DFT results

We ran hybrid DFT (HSE06) on the point defect Cl_O in Na5Pr4Si4O16F (space group I-4) (on the 8g position, fractional coordinates 0.11, 0.38, 0.03) (remark: 4f levels left out) and found that its (+/−) level relative to the valence band maximum is 5.10 eV and its (+/−) level's depth below the conduction band minimum is 1.14 eV.
We ran DFT (r2SCAN) on CaPd2F11 (1 0 1) (space group I4/mcm) (outermost layer F, subsurface F and F) (remark: The work function lies outside the usual range, so it may be wrong) and found that its E_vac − EF is 9.21 eV.
We ran hybrid DFT (HSE06) on LiEuBS3 (space group Pnma) and found that its calculated band gap is 2.01 eV.
We ran Boltzmann equation in r2SCAN, with Ba's mass set to 226 on BaHo2PdO5 (space group P4/mbm) (temperature: 300, mass of: Ba, mass: 226.0) and found that its orientation-averaged phonon thermal conductivity at 300 K from the Boltzmann transport equation using r²SCAN and a modified mass for one element is 2.99 W/m·K, its lattice thermal conductivity along the most conductive direction at 300 K (BTE, r2SCAN, atomic mass of one element changed) is 3.63 W/m·K, its κ_lat along the lowest-conductivity axis (T = 300 K, BTE, r²SCAN, mass of one atomic species changed) is 2.68 W/m·K, its κL,max/κL,min at 300 K (r²SCAN, BTE, mass of one element modified) is 1.36, its r2SCAN BTE isotope-pure κph at T = 300 K, averaged over directions, with one element assigned a different mass is 3.01 W/m·K and its mean relative phonon linewidth at 300 K (BTE, r2SCAN, one element's mass changed) is 3.30 %.
When LaMgAg (space group P-62m) is calculated with DFT (r2SCAN), the λep is 0.67, the relative contribution of the three lowest phonon branches to λ is 28 %, the SC transition temperature (Tc) is 2.1 K, the superconducting Tc from anisotropic theory is 2.2 K, the Tc^McMillan is 2.4 K and the superconducting transition temperature from the Allen–Dynes formula is 2.4 K.
We ran DFT (r2SCAN) on Te 3d in Bi2Te3-type In2Te3 (space group R-3m) (reference: NiTe2, in space group 164) and found that its binding energy EB (EF = 0) is 571.84 eV, its core-electron binding energy shift (ΔCEBE) is -0.78 eV, its initial-state contribution to the core-level shift is -1.09 eV and its final-state contribution to the core-level shift is 0.31 eV.
When Zr2Au3 (space group I4/mmm) is calculated with DFT (r2SCAN), the interband contribution to ε2 at 0.5 eV is 53, the interband contribution to ε2 at 0.75 eV is 30, the interband contribution to ε2 at 1 eV is 30, the interband contribution to ε2 at 1.25 eV is 23, the interband contribution to ε2 at 1.5 eV is 20 and the interband contribution to ε2 at 2 eV is 17.
We ran DFT (r2SCAN) on Sr3LaAl8 (space group P3m1) and found that its average Sr Bader charge is 1.21 e, its average La Bader charge is 1.13 e and its average Al Bader charge is -0.59 e.
We ran r2SCAN+rVV10 on C6H16N6O10Zn (space group C2/c) and found that its E_hull is 47 meV per atom, its cohesion energy is 4.46 eV per atom and its density is 1.92 g/cm3.
When Rb2NaZnBi2 (space group Ibam) is calculated with r2SCAN+rVV10, the cell volume per atom is 35.7 Å³ per atom.
When Na4In3GaS8 (space group R-3m) is calculated with r2SCAN shifted to the HSE06 gap, the refractive index perpendicular to the c axis at 589 nm is 2.52 and the nc(589 nm) is 2.39.
We ran r2SCAN shifted to the HSE06 gap on La2Bi4O9 (space group P-3c1) and found that its n∞ is 2.31, its high-frequency relative permittivity is 5.36, its n(589 nm) is 2.41, its long-wavelength refractive-index anisotropy is 0.042, its Δn at 589 nm is 0.052 and its Abbe number (νd) is 19.
When SbSiTe3 (space group R-3) is calculated with the study of doping limits (r2SCAN+rVV10, against HSE06's band edges), the p-type pinning energy relative to the VBM is -0.52 eV.
We ran DFT (r2SCAN) on Y2Al (space group Cmcm) and found that its ε1 at 633 nm is 3.1 and its optical dielectric constant (imaginary part, 633 nm) is 24.
We ran DFT (r2SCAN) on Zn2MnAl3S8 (space group R-3m) and found that its Fermi-level density of states is 0.16 per eV per atom.
We ran DFT (r2SCAN) on Li2BaGeS4 (space group I-42m) and found that its nearest-neighbour Ge–S distance is 2.22 Å, its nearest-neighbour Li–S distance is 2.53 Å and its nearest-neighbour Ba–S distance is 3.18 Å.
We ran r2SCAN+rVV10 on CuSe2O5 (space group C2/c) and found that its rigidity modulus is 18.7 GPa, its Young's modulus E is 46.7 GPa, its negative ratio of transverse to axial strain is 0.25, its density is 4.62 g/cm3, its bulk modulus (K) is 29.9 GPa and its universal anisotropy index A^U is 1.5.
When Mg2ZrRh3 (space group P-3m1) is calculated with DFT (r2SCAN), the Fermi-level density of states is 0.25 per eV per atom.
We ran DFT (r2SCAN) on FeNi5Zn2 (space group I4/mmm) and found that its maximum spin moment within an atomic sphere is 3.15 μ_B.
When LaLuZrGa2 (space group I-4m2) (at 8 GPa) is calculated with r2SCAN-L, the cell volume per atom is 22.6 Å³ per atom.
We ran hybrid DFT (HSE06) on RbAg2TcCl8 (space group P-1) and found that its calculated direct band gap is 0.12 eV.
When IrPtZn6 (space group Pmm2) is calculated with DFT (r2SCAN), the L* is 80, the CIELAB a* (+ red, − green) is 2, the yellowness (b*) is 7 and the chroma C* is 7.
When V3Ru4Ge (space group R-3m) is calculated with DFT (r2SCAN), the bulk resistivity times mean free path along the axis where the product is largest is 24.5 ×10⁻¹⁶ Ω m² and the transport spin polarization is 32 %.
We ran r2SCAN with HSE06 band edges on the point defect Sr_i in Sr2ZrO4 (space group Pbam) (at the defect's most favorable μ limit) (remark: further charges may be stable) and found that its defect formation energy ΔHD,q (q = +2, EF = EV) is -4.29 eV and its defect formation energy ΔHD,q (q = 0, EF = EV) is 4.53 eV.